Calculated properties

r²SCAN gives LaCrAl$_5$ (No. 123) a density of electronic states at ε$_F$ of 0.41 per eV per atom.